DFT results

[r2SCAN+U] TiGeVO6 (P42nm): Curie–Weiss temperature = -22 K